Sr$_3$BiAs [Pmmn]
functional: r²SCAN + SOC
remark: The undoped crystal's own electrons and holes change the coefficient by 10 μV/K or more up to 10¹⁹ per cm³ at 900 K, and the second set's often at heavier doping and lower temperature too. Those values hang on the gap, and on giving electrons and holes the same relaxation time. r2SCAN usually makes a gap too narrow. HSE06 gives these bands a gap of 0.89 eV
intrinsic a-axis thermopower at 600 K: -109 μV K⁻¹
intrinsic a-axis thermopower at 900 K: -40 μV K⁻¹
undoped b-axis Seebeck coefficient at 600 K: 248 μV K⁻¹
undoped b-axis Seebeck coefficient at 900 K: 152 μV K⁻¹
intrinsic c-axis thermopower at 600 K: -753 μV K⁻¹
intrinsic c-axis thermopower at 900 K: -634 μV K⁻¹

C$_{10}$H$_{10}$F$_3$NO$_7$ [P-1]
functional: HSE06
theoretical E$_g$ (direct): 6.33 eV
theoretical energy gap including spin-orbit interaction: 6.32 eV

Co(0001)/HfN(001) (rock salt structure)
functional: r²SCAN+rVV10
ideal work of separation (W$_{sep}$): 3.35 J/m2
metal–substrate work of adhesion W$_a$ (not exceeding 2σ_metal): 3.35 J/m2
angle of contact: 71.7 °
interface distance d$_{int}$: 2.20 Å

BaH$_2$TeO$_2$F$_4$ [Pmn2$_1$]
functional: r2SCAN
vibrational free energy at 50 K: 100 meV/atom
vibrational free energy at 100 K: 97 meV/atom
vibrational free energy at 200 K: 85 meV/atom
vibrational free energy at 298 K: 64 meV/atom
vibrational free energy at 600 K: -34 meV/atom
vibrational free energy at 1000 K: -215 meV/atom

C17H23 [P-3]
functional: HSE06
theoretical E$_g$ (direct): 3.26 eV

HfTi$_2$AlN [P4/mmm]
functional: r2SCAN
real part of the dielectric function at 633 nm: 12
ε″(633 nm): 18

Sc$_2$GeTe [R3m]
functional: HSE06
theoretical energy gap: 0.00 eV

IrGaGe$_2$ [Cmcm]
functional: r2SCAN
Bader volume averaged over Ir sites: 20.6 Å3
Bader volume averaged over Ga sites: 14.1 Å3
Bader volume averaged over Ge sites: 15.7 Å3

KSr$_2$Ta$_3$O$_9$ [P-3m1]
functional: r2SCAN
ΔH$_f$: -3.11 eV per atom

I4/mmm RbAgO(101) on C2/c Ta2O5(100)
functional: r²SCAN+rVV10 with HSE06 band edges
hole barrier from RbAgO into Ta$_2$O$_5$: 3.66 eV
electron barrier from Ta$_2$O$_5$ into RbAgO: 1.85 eV

Ti3VC2Sn2 [P3m1]
functional: PET-OMAD-S (machine-learned potential)
lowest q = 0 optical phonon frequency ν$_{opt}$ (minus sign if imaginary): 70.15 cm-1

Dy$_2$Zn(SO$_4$)$_2$(TeO$_3$)$_2$ [P-1]
functional: r2SCAN
single-crystal elastic constant C45: 4.7 GPa
single-crystal elastic constant C46: -3.0 GPa
single-crystal elastic constant C56: 7.9 GPa

Nb$_2$AuSn [P4/mmm]
functional: r2SCAN
optical reflectivity R at 450 nm: 46 %
optical reflectivity R at 550 nm: 48 %
optical reflectivity R at 633 nm: 53 %
optical reflectivity R at 650 nm: 54 %

C14H13CoNO7 [#2]
functional: r²SCAN+rVV10
energy above the hull (EAH): 160 meV/atom
atomisation energy per atom: 5.13 eV per atom
crystal density: 1.88 g/cc

TeSe$_2$ [C2]
functional: HSE06
theoretical E$_g$ (direct): 1.25 eV

V$_3$Cr$_2$B$_6$(1 3 1) surface [Cmmm], NSP calculation
functional: r2SCAN
specific surface energy: 2.89 J/m2